Crystal & Symmetry & System & Method & Remark & Result \\
\hline
ZrSe2S & P2_1/m, monoclinic & at T = 300 K & r²SCAN+rVV10 & - & lattice thermal conductivity within one 100 nm grain (a) 2.7 W/(m K); lattice thermal conductivity within one 100 nm grain (b) 4.3 W/(m K); lattice thermal conductivity within one 100 nm grain (c) 0.43 W/(m K) \\
LiNbO3-type ZnGeO3 & R3c & - & DFT (r2SCAN) & - & rms displacement at 298 K (Zn, c) 0.089 Å; rms displacement at 298 K (Zn, perpendicular to c) 0.065 Å; rms displacement at 298 K (Ge, c) 0.055 Å; rms displacement at 298 K (Ge, perpendicular to c) 0.052 Å; rms displacement at 298 K (O, c) 0.073 Å; rms displacement at 298 K (O, perpendicular to c) 0.065 Å \\
TaFeCo & Imma, orthorhombic & - & DFT (r2SCAN) & - & shear modulus 90 GPa \\
BaLaScHfO6 & R3, rhombohedral & - & DFT (r2SCAN) & - & hole mass (harmonic mean over directions) 2.139 m_e; highest zone-centre vibration of the computed cell 635.9 cm⁻¹ \\
BaAgAuGeSe4 & C2, monoclinic & - & r²SCAN+rVV10 & - & mean phonon frequency (Ag) 78 cm-1; mean phonon frequency (Ba) 73 cm-1; mean phonon frequency (Au) 71 cm-1; mean phonon frequency (Ge) 201 cm-1; mean phonon frequency (Se) 141 cm-1 \\
La2Au4GeBi & P-3m1 & - & DFT (r2SCAN) & - & wavelength (dip in reflectance) 540 nm; reflectance (dip in reflectance) 46 % \\
Cu2SnS3 & Imm2, orthorhombic & under biaxial strain of -2% in the (001) plane & rSCAN & - & calculated band gap 0.00 eV \\
Sc4AsSe3 & Cmmm, orthorhombic & - & DFT (r2SCAN) & - & energy of formation -1.79 eV per atom \\
Ir2Si3Te3 & R-3, rhombohedral & - & a learned potential, at 300 K with vibrations, on a structure that the potential relaxed and DFT didn't & - & volume at 300 K with vibrations by a learned potential 21.26 Å³ per atom \\
WNi4Ru & Cmmm, orthorhombic & - & DFT (r2SCAN) & - & elastic constant (C44) 170 GPa; elastic constant (C55) 130 GPa; elastic constant (C66) 168 GPa \\
SrRu4P3 & P4/mmm, tetragonal & - & DFT (r2SCAN) & - & wavelength (dip in reflectance) 510 nm; reflectance (dip in reflectance) 42 % \\
LiBi2TaS6 & R3, rhombohedral & - & hybrid DFT (HSE06) & - & calculated band gap 1.81 eV \\
Nb2Se9 & P-1, triclinic & phosphorus replacing selenium, 2i position, fractional coordinates 0.08, 0.84, 0.17 & r²SCAN+rVV10 with HSE06 band edges & - & emission width at 300 K (hole capture at charge -1) 0.26 eV \\
Ba2MgP2 & Ibam, orthorhombic & - & r²SCAN+rVV10 & - & bulk over shear modulus 2.29; longitudinal sound speed 4.21 km/s; transverse sound speed 2.21 km/s; mean sound speed 2.47 km/s; Debye temperature 238 K; minimum lattice thermal conductivity 0.50 W/(m K) \\
pyrite-type ZnSe2(511) slab & Pa-3, cubic & - & r²SCAN+rVV10 & may be polar & surface energy 0.52 J/m² \\
Au & Im-3m & Co substituting for Au, 1 in 32 & DFT (PBEsol) & - & lattice constant a 3.234 Å; mean distance from the doped site to its 8 nearest neighbours 2.722 Å; change in volume per atom -0.927 % \\
Cr2RhIr & Pmm2, orthorhombic & 193Ir Mössbauer resonance & DFT (r2SCAN) & - & isomer shift against Ir metal (Ir) 1.20 mm/s \\
PdTiO4 & I4_1md, tetragonal & fluorine replacing oxygen, 8b site (0, 0.3, 0.5), in equilibrium with the compound's decomposition products & r²SCAN with HSE06 band edges & further charges may be stable & formation energy with Fermi level in mid gap 0.04 eV \\
Na3Cr3SnS8 & R-3m, rhombohedral & - & DFT (r2SCAN) & - & electron mass (in the ab plane) 0.39 m_e; electron mass (along c) 1.8 m_e \\
Rb2PbZnI6 & R3 & - & r²SCAN+rVV10 & - & energy above hull 94 meV/atom; cohesive energy 2.55 eV/atom; density 4.42 g/cm³; formation energy with spin-orbit coupling -1.007 eV/atom \\
ZrAl4C4 & P-3m1, trigonal & - & DFT (r2SCAN) & without LO-TO splitting & top optical phonon 869 cm⁻¹ \\
Ti6O11(OH)2 & C2/m & - & DFT (r2SCAN) & - & mean phonon frequency (Ti) 325 cm-1; mean phonon frequency (O) 434 cm-1; mean phonon frequency (H) 1576 cm-1 \\
DyCl3(021) [Cmcm]/CeO2(111) [Fm-3m] & - & - & r²SCAN+rVV10 & - & work of separation 0.45 J/m²; shortest distance across 2.30 Å; interface dipole 1.26 eV \\
La4Ga2O9 & P21/c & holes & hybrid DFT (HSE06) & The holes are so heavy that they may hop rather than move in bands, which the calculation assumes & Seebeck coefficient at 300 K (doping 1e+18 per cm³) 755 μV/K; Seebeck coefficient at 300 K (doping 1e+19 per cm³) 557 μV/K; Seebeck coefficient at 300 K (doping 1e+20 per cm³) 359 μV/K; Seebeck coefficient at 300 K (doping 1e+21 per cm³) 166 μV/K \\
Ac2PuO6 & P-3m1, trigonal & - & DFT (r2SCAN) & - & bulk modulus 139 GPa \\
AgGaTeSe & I2_12_12_1, orthorhombic & - & DFT (r2SCAN) & - & electronic permittivity by r2SCAN 8.82 \\
SrMgGe2O6 & C2/c, monoclinic & - & DFT (r2SCAN) & - & energy of formation -2.34 eV per atom \\
Hf2CoGe & Amm2, orthorhombic & - & DFT (r2SCAN) & - & states at Fermi level with spin-orbit coupling 0.51 per eV per atom \\
GdSeAt & Pmmn & - & r²SCAN+rVV10 & - & electron mass within layers 3.8 m_e; electron density of states mass 7.2 m_e; effective density of conduction states at 300 K 4.9e+20 per cm³; distance to the next conduction band of its spin 0.00 eV; hole mass 0.85 m_e; hole mass within layers 0.96 m_e \\
Bi2HfS5 & Cmcm, orthorhombic & - & r²SCAN+rVV10 & - & mean Bader charge (Bi) 1.45 e; mean Bader charge (Hf) 2.25 e; mean Bader charge (S) -1.03 e \\
Lu2TaNbN4O2 & Pm, monoclinic & - & MACE-MPA-0 (machine-learned potential) & - & energy of formation -1.97 eV per atom \\
Zn(AsF6)2 & P-1, triclinic & - & r²SCAN+rVV10 and r²SCAN & - & electron Frohlich coupling 3.58; electron polaron binding 193 meV; electron polaron mass 1.7 m_e; mean longitudinal polar phonon 51 meV \\